Computed values

compound; space group; functional; result
orthorhombic MgZn2Te3 (magnesium zinc telluride); Imm2, orthorhombic; DFT (PBEsol); "unit cell volume (12 atoms) 356.0 Å³; volume per atom 29.67 Å³"
tetragonal Cd2AsI; I-42d, tetragonal; DFT (r2SCAN); "cell volume V 544.6 Å³; number of atoms in the cell 16; volume per atom 34.04 Å³"
tetragonal intermetallic Ba2CdGa7; P-4m2, tetragonal; DFT (PBEsol); "unit cell volume 225.2 Å³; number of atoms in the cell 10; volume per atom 22.52 Å³"
Ba2FeV2O9; P21/m; r²SCAN+U; "conventional cell volume 418.0 Å³; number of atoms in the cell 28"
trigonal Cd2Al2Se3Te2; P-3m1, trigonal; HSE06+D3; unit cell volume (Z = 1) 245.9 Å³
orthorhombic CaMoO3 (calcium molybdenum oxide); Imma, orthorhombic; DFT (r2SCAN); "cell volume 239.0 Å³; number of atoms in the cell 20; volume per atom 11.95 Å³"
rucklidgeite (PbBi2Te4); -; DFT-LDA; "volume of the unit cell (hexagonal axes) 690.2 Å³; number of atoms in the cell 21"
orthorhombic GaAl2Sb2As; Imm2, orthorhombic; DFT (r2SCAN); "cell volume V 325.0 Å³; number of formula units Z 2"
tetragonal InPS4; I-4, tetragonal; PET-OMAD-S+D3(BJ) (machine-learned potential); "volume of the conventional unit cell 266.1 Å³; number of atoms in the cell 12; volume per atom 22.18 Å³"
orthorhombic KLiCu2Br4 (potassium lithium copper bromide); I222, orthorhombic; HSEsol; "cell volume V 433.2 Å³; number of formula units Z 2"
orthorhombic GaSc3N4 (gallium scandium nitride); Imm2, orthorhombic; DFT (PBEsol); "cell volume V (16 atoms) 203.0 Å³; volume per atom 12.69 Å³"
orthorhombic intermetallic TaRuCoNi; Pmmm, orthorhombic; DFT (PBEsol); cell volume V (Z = 1) 50.63 Å³